Computed values

CdO5Zn4 (space group I4/mmm, No. 139) by DFT-PBEsol → conventional cell volume 209.2 Å³, number of formula units Z 2